{"compound": "Au3AsS4", "space_group": "Pmn21", "method": "PBEsol", "cell volume (16 atoms) [Å³]": 381.8}
{"compound": "Hf2Al6Ge", "space_group": "C2/m", "method": "r2SCAN", "cell volume [Å³]": 309.6, "number of formula units Z": 2, "volume per atom [Å³]": 17.20}
{"compound": "Ba7PbRu16O48", "space_group": "P-31m", "method": "r2SCAN", "cell volume (72 atoms) [Å³]": 1064}
{"compound": "Ag5H4F", "space_group": "R-3m", "method": "PET-MAD-S 1.6 (machine-learned potential)", "cell volume (hexagonal axes) [Å³]": 324.6, "number of atoms in the cell": 30}
{"compound": "LuAlF6", "space_group": "P42/n", "method": "r2SCAN", "cell volume (32 atoms) [Å³]": 464.0, "volume per atom [Å³]": 14.50}
{"compound": "Cu2InAlSe3S", "space_group": "P1", "method": "PBEsol", "cell volume [Å³]": 174.0, "number of formula units Z": 1}
{"compound": "Sr4MoFe3O12", "space_group": "P4/mmm", "method": "PBEsol", "cell volume (20 atoms) [Å³]": 230.1}
{"compound": "PbCo2(HPO3)3", "space_group": "R3m", "method": "r2SCAN+U", "cell volume (hexagonal axes) [Å³]": 625.9, "number of formula units Z": 3, "volume per atom [Å³]": 11.59}